Computed values

trigonal Bi$_2$Mg$_4$O$_9$ in P-3c1
functional: r2SCAN shifted to the HSE06 gap
direct absorption edge (α = 1 μm⁻¹): 2.89 eV
theoretical offset of the absorption onset above the band gap: 0.04 eV
direct absorption edge (α = 10 μm⁻¹): 3.38 eV
coefficient of direct absorption for 589 nm light: 0.00 per μm
photovoltaic efficiency limit of a 0.5 μm film from direct optical transitions: 5.9 %

cubic GaAl$_3$Sb$_4$ in P-43m, Sb self-interstitial
functional: r2SCAN+rVV10 with HSE06 band edges
ZPL for capture of a valence-band hole (initial charge state 0): 0.70 eV
reorganization energy for hole capture by the q = 0 defect: 0.59 eV
mean phonon energy E$_{ph}$ for capture of a hole by the 0 charge state: 8 meV
Huang–Rhys factor (lower bound) for hole capture in the 0 charge state: 78.2
ΔE$_b$ (classical, nonradiative hole capture, q = 0): 0.01 eV

8H-ZnS in P63mc, +1.6% biaxial strain in the (11-20) plane
functional: DD-RSH-CAM
theoretical E$_g$^dir: 3.855 eV
observed: unstrained ZnS (8H, P63mc): band gap = 3.83 eV

Li2BaGeSTeSe2 in Cm
functional: AM05
theoretical E$_g$^dir: 1.034 eV

monoclinic Cu$_2$HgSiTe$_2$S$_2$ in C2, free carriers (electrons)
functional: HSE06 with spin–orbit coupling
thermopower S with 1e+18 carriers/cm³ at 600 K: -381 uV/K
thermopower S with 1e+19 carriers/cm³ at 600 K: -211 uV/K
thermopower S with 1e+20 carriers/cm³ at 600 K: -117 uV/K

orthorhombic Rh$_2$SnGe in Pmmn
functional: DFT (r2SCAN)
maximum ρλ over the transport axes: 21.4 ×10⁻¹⁶ Ω m²

X2-Lu2SiO5 in C2/c
functional: DFT (r2SCAN)
strongest infrared line wavenumber: 973 cm⁻¹
I$_{IR}$ of the strongest band: 870 km/mol
summed IR intensity ΣI_IR: 5989 km/mol
highest polar LO phonon frequency: 1054 cm⁻¹

hexagonal LaAg$_2$Al$_3$ in P6/mmm
functional: DFT (r2SCAN)
density of states within about 0.4 eV of the Fermi energy: 0.273 states/eV per atom

monoclinic AgMnSnTe$_3$ in P2$_1$/m
functional: r2SCAN+rVV10
Mn–Te nearest-neighbor distance: 2.73 angstrom
Ag–Te nearest-neighbor distance: 2.76 angstrom
Sn–Te nearest-neighbor distance: 3.08 angstrom

RhPtZnIn in F-43m
functional: DFT (r2SCAN)
net spin moment: 0.04 μB/atom

SnVSe2 in P63/mmc
functional: DFT (r2SCAN)
volume: 22.6 Å³ per atom

SiO$_2$(001) [I-42d]/AlN(10-10) heterointerface
functional: r2SCAN+rVV10 with HSE06 band edges
valence band offset (SiO$_2$ relative to AlN): -1.05 eV
conduction band offset (SiO$_2$ relative to AlN): 1.13 eV

monoclinic Sr$_2$Al$_2$GeO$_7$ in P2$_1$
functional: DFT (r2SCAN)
r.m.s. amplitude of vibration of strontium parallel to the a axis at 298 K: 0.082 angstrom
square root of the b-axis mean-square displacement of Sr at 298 K: 0.088 angstrom
Sr c-axis RMS displacement at 298 K: 0.088 angstrom
r.m.s. amplitude of vibration of aluminum parallel to the a axis at 298 K: 0.074 angstrom
square root of the b-axis mean-square displacement of Al at 298 K: 0.069 angstrom
Al c-axis RMS displacement at 298 K: 0.068 angstrom

rock-salt zinc oxide in Fm-3m
functional: r2SCAN+D4
direction-averaged optical dielectric constant: 4.739
n$_{avg}$ (long-wavelength limit, mean over directions): 2.177
linear birefringence (e-ray index minus o-ray index): 0.000
observed: ZnO (P63mc): refractive index = 2.008 (298 K); ZnO (wurtzite, P63mc): electronic permittivity = 3.75; ZnO (zincite, P63mc): size of the birefringence = 0.016 (at 589 nm, natural crystal, 99.63% ZnO)

orthorhombic InSbO$_4$ (indium antimonate) in Cmmm
functional: DFT (r2SCAN)
convex hull distance ΔE$_{hull}$: 24 meV/atom
E$_{coh}$: 4.42 eV atom⁻¹
density ρ: 6.76 g cm⁻³
formation energy E$_f$ calculated with spin–orbit coupling (SOC): -1.691 eV atom⁻¹
observed: InSbO4 (monoclinic): density = 6.89 g/cm³

tetragonal Zr$_3$Pt$_4$P$_4$ in I-42m
functional: vdW-DF3-opt1
remark: doubtful: it includes the strain energy of another functional's geometry
ΔH$_f$: -0.80 eV atom⁻¹

Na4ScNp3S8 in R-3m
functional: DFT (r2SCAN)
electron DOS effective mass: 0.33 mₑ
N$_c$ at 300 K: 4.7e+18 cm⁻³
energy separation to the next conduction band of the same spin: 0.09 eV
absolute energy difference between the majority- and minority-spin conduction band edges: 0.39 eV
hole eff. mass: 1.3 mₑ
m$_h$* (DOS): 2.7 mₑ

tetragonal TbCr$_4$Al$_8$ in I4/mmm
functional: DFT (r2SCAN)
rms vibrational amplitude of terbium along a single axis at T = 0 K: 0.034 angstrom
rms vibrational amplitude of chromium along a single axis at T = 0 K: 0.041 angstrom
rms vibrational amplitude of aluminum along a single axis at T = 0 K: 0.052 angstrom

Mn2RhSi in I-4m2
functional: DFT (r2SCAN)
maximum local magnetic moment: 3.55 Bohr magnetons
magnetisation μ$_{0M}$: 0.00 T
absolute DOS spin polarization at E$_F$: 0.00 %
min(E$_{non}$-FM) − E$_{FM}$: -248 meV per magnetic atom

Ba5Ta4O15 in P-3m1, W on Ta's site, site 2c at 0 0 0.31
functional: r2SCAN with HSE06 band edges
remark: further charges may be stable
ZPL for capture of a valence-band hole (initial charge state 0): 3.67 eV
reorganization energy for hole capture by the q = 0 defect: 0.89 eV
mean phonon energy E$_{ph}$ for capture of a hole by the 0 charge state: 84 meV
Huang–Rhys factor (lower bound) for hole capture in the 0 charge state: 10.6
ΔE$_b$ (classical, nonradiative hole capture, q = 0): 2.15 eV
PL band maximum ħω_max for radiative capture of a VBM hole in charge state 0: 2.77 eV

monoclinic La$_6$Zn$_4$O$_{13}$ in Cm
functional: r2SCANh
theoretical lowest direct bandgap: 2.77 eV
density ρ: 6.65 g cm⁻³
E$_{hull}$ (compound itself excluded from the hull): 104 meV/atom

tetragonal LiInF$_2$ in I4/mcm, gap: HSE06, wavelength: 589, thickness: 500
functional: r2SCAN+rVV10 with independent particles and HSE06's gap, where absorption reaches 1 per μm
photon energy at α = 1 × 10⁴ cm⁻¹: 1.23 eV

rhombohedral Sb$_8$Te$_9$ in R-3m, Si in dilute solid solution
functional: r2SCAN+rVV10
remark: it replaces Sb
ΔH$_{soln}$ (at solute saturation): 0.66 eV
volume difference relative to the pure host: -14.3 Å³ per solute atom

cubic Ca$_4$Sb$_3$ in I-43d
functional: r2SCAN+rVV10
number of 5s electrons per antimony atom in filled states: 1.8
barycentre of the filled part of the Sb 5s band referenced to the Fermi energy: -8.24 eV
number of 5p electrons per antimony atom in filled states: 4.8
barycentre of the filled part of the Sb 5p band referenced to the Fermi energy: -1.31 eV